Calculations on Ca8 Sb6 Sr1 in R-3, rhombohedral with HSE06 + spin-orbit coupling yield a undoped Seebeck coefficient (900 K) of 122 μV/K.
Calculations on Al1 Au1 Te1 in C2/m, monoclinic with r2SCAN + spin-orbit coupling (remark: The undoped crystal's own electrons and holes change the coefficient by 10 μV/K or more up to 10²⁰ per cm³ at 300 K, up to 10²⁰ at 600 K and up to 10²⁰ at 900 K, and the second set's often at heavier doping and lower temperature too. Those values, of which some even have their sign reversed, hang on the overlap, and on giving electrons and holes the same relaxation time. r2SCAN can close a real gap. HSE06 gives these bands no gap) yield a undoped Seebeck coefficient (best conducting, 300 K) of 1 μV/K, a undoped Seebeck coefficient (best conducting, 600 K) of 4 μV/K, a undoped Seebeck coefficient (best conducting, 900 K) of 12 μV/K, a undoped Seebeck coefficient (second, 300 K) of 6 μV/K, a undoped Seebeck coefficient (second, 600 K) of 16 μV/K and a undoped Seebeck coefficient (second, 900 K) of 25 μV/K.
With HSE06, we obtain for β′-diarsenic tritelluride a undoped Seebeck coefficient (300 K) of -508 μV/K, a undoped Seebeck coefficient (600 K) of -233 μV/K and a undoped Seebeck coefficient (900 K) of -119 μV/K.
With r2SCAN + spin-orbit coupling, we obtain for Cu2 Hg1 S4 Si1 in I-42m, tetragonal (remark: The undoped crystal's own electrons and holes change the coefficient by 10 μV/K or more up to 10¹⁸ per cm³ at 600 K and up to 10¹⁹ at 900 K, and the second set's often at heavier doping and lower temperature too. Those values, of which some even have their sign reversed, hang on the gap, and on giving electrons and holes the same relaxation time. r2SCAN usually makes a gap too narrow. HSE06 gives these bands a gap of 1.56 eV) a undoped Seebeck coefficient (600 K) of -377 μV/K and a undoped Seebeck coefficient (900 K) of -261 μV/K.
With HSE06 + spin-orbit coupling, we obtain for Al1 Fe1 Rh1 Ti1 in F-43m, cubic a undoped Seebeck coefficient (900 K) of 245 μV/K.
Calculations on CuAu-ordered GaSb0.5As0.5 with HSE06 + spin-orbit coupling yield a undoped Seebeck coefficient (300 K) of -529 μV/K, a undoped Seebeck coefficient (600 K) of -281 μV/K and a undoped Seebeck coefficient (900 K) of -193 μV/K.
With HSE06 + spin-orbit coupling, we obtain for chalcopyrite In0.5Ga0.5As a undoped Seebeck coefficient (a, 600 K) of -517 μV/K, a undoped Seebeck coefficient (a, 900 K) of -332 μV/K, a undoped Seebeck coefficient (c, 600 K) of -512 μV/K and a undoped Seebeck coefficient (c, 900 K) of -329 μV/K.
With HSE06 + spin-orbit coupling, we obtain for Mg1 N2 Ti1 in R-3m, rhombohedral a undoped Seebeck coefficient (600 K) of -91 μV/K and a undoped Seebeck coefficient (900 K) of -87 μV/K.
Calculations on GeS in P4/nmm with r2SCAN + spin-orbit coupling (remark: The undoped crystal's own electrons and holes change the coefficient by 10 μV/K or more up to 10¹⁸ per cm³ at 900 K, and the second set's often at heavier doping and lower temperature too. Those values hang on the gap, and on giving electrons and holes the same relaxation time. r2SCAN usually makes a gap too narrow. HSE06 gives these bands a gap of 1.13 eV) yield a undoped Seebeck coefficient (a, 600 K) of 295 μV/K, a undoped Seebeck coefficient (a, 900 K) of 217 μV/K, a undoped Seebeck coefficient (c, 600 K) of -440 μV/K and a undoped Seebeck coefficient (c, 900 K) of -315 μV/K.
Calculations on C8 N8 Ni2 W1 in I4/mcm, tetragonal with r2SCAN + spin-orbit coupling (remark: The undoped crystal's own electrons and holes change the coefficient by 10 μV/K or more up to 10¹⁸ per cm³ at 900 K, and the second set's often at heavier doping and lower temperature too. Those values hang on the gap, and on giving electrons and holes the same relaxation time. r2SCAN usually makes a gap too narrow) yield a undoped Seebeck coefficient (600 K) of 373 μV/K and a undoped Seebeck coefficient (900 K) of 270 μV/K.
Calculations on AlGeTe in R-3m with HSE06 + spin-orbit coupling yield a undoped Seebeck coefficient (600 K) of -396 μV/K and a undoped Seebeck coefficient (900 K) of -211 μV/K.
Calculations on Ba1 Ge3 Mg4 in P4/mmm, tetragonal with HSE06 + spin-orbit coupling yield a undoped Seebeck coefficient (a, 300 K) of 43 μV/K, a undoped Seebeck coefficient (a, 600 K) of 44 μV/K, a undoped Seebeck coefficient (a, 900 K) of 37 μV/K, a undoped Seebeck coefficient (c, 600 K) of 19 μV/K and a undoped Seebeck coefficient (c, 900 K) of 15 μV/K.